| crystal | symmetry | theory | remark | result |
|---|---|---|---|---|
| TaRu | P4/mmm | DFT-PBEsol | - | cell volume V (Z = 1) 30.98 Å³; volume per atom 15.49 Å³ |
| NbF5 | C2/m | HSE06+D3 | - | conventional cell volume 697.9 Å³; number of atoms in the cell 48 |
| TbAs | Fm-3m | MACE-MPA-0 (machine-learned potential) | - | unit cell volume (8 atoms) 200.9 Å³ |
| Sc2B3N5 | P21 | DFT (r2SCAN) | - | unit cell volume 774.4 Å³; number of formula units Z 8; volume per atom 9.680 Å³ |
| Ag3Ni | P4/mmm | DFT (r2SCAN) | - | volume of the conventional unit cell (4 atoms) 62.00 Å³; volume per atom 15.50 Å³ |
| Ga4NAs2P | R3m | GFN1-xTB (tight binding) | - | unit cell volume (hexagonal axes) 499.9 Å³; number of formula units Z 3; volume per atom 20.83 Å³ |
| IrRu2 | Immm | r2SCAN+SOC | - | conventional cell volume 82.55 Å³; number of atoms in the cell 6 |
| NaLi3I4 | Pmn21 | r2SCAN+rVV10 | - | unit cell volume 553.6 Å³; number of formula units Z 2 |
| Er2InTe | R-3m | DFT (r2SCAN) | - | unit cell volume (hexagonal axes, Z = 3) 342.0 Å³ |
| HgMnS2 | R3m | DFT-PBEsol | not the ground state | cell volume (hexagonal axes, Z = 3) 277.6 Å³ |
| BaZn2P2 | P-3m1 | DFT-PBE | - | unit cell volume 112.0 Å³; number of atoms in the cell 5 |
| hcp Ru | P63/mmc | DFT (r2SCAN) | - | conventional cell volume (2 atoms) 27.09 Å³; volume per atom 13.54 Å³ |